Formula & Symmetry & Functional & Result \\
\hline
KZn3Sb2As & P4/nmm & r²SCAN+rVV10 & cell volume V 349.6 Å³; number of formula units Z 2 \\
orthorhombic Rh$_8$Ni$_6$SnGe & Cmmm & GGA-PBEsol & cell volume V 408.6 Å³; number of formula units Z 2 \\
trigonal CdZn$_5$S$_4$Se$_2$ & P3m1 & GGA-PBE & cell volume V 266.8 Å³; number of atoms in the cell 12; volume per atom 22.24 Å³ \\
rhombohedral Ba$_2$AgP & R3m & WC & cell volume V (hexagonal axes) 433.8 Å³; number of atoms in the cell 12 \\
tetragonal RbKHgTe & I$\bar{4}$m2 & r2SCAN meta-GGA & cell volume V 303.6 Å³; number of atoms in the cell 8 \\
tetragonal AlBN$_2$ & P$\bar{4}$m2 & MACE-MPA-0 (machine-learned potential) & cell volume V (Z = 1) 32.59 Å³ \\
Sn2GeSi5 & P-42m & GGA-PBEsol & cell volume V 189.0 Å³; number of formula units Z 1; volume per atom 23.62 Å³ \\
orthorhombic As$_2$S$_3$ & Pnma & PET-OMat-S+D3(BJ) (machine-learned potential) & cell volume V 420.3 Å³; number of atoms in the cell 20 \\
CaNi2Si & Cmcm & r2SCAN meta-GGA & cell volume V 266.9 Å³; number of atoms in the cell 16 \\
rhombohedral HfZrTaSe$_6$ & R3 & rev-vdW-DF2 & cell volume V (hexagonal axes) 639.8 Å³; number of atoms in the cell 27; volume per atom 23.70 Å³ \\
HfV2C2 & R-3m & r2SCAN meta-GGA & cell volume V (hexagonal axes, Z = 3) 173.7 Å³ \\
tetragonal AuInPd$_2$ & P4mm & HSE06 hybrid DFT & cell volume V (Z = 1) 68.22 Å³ \\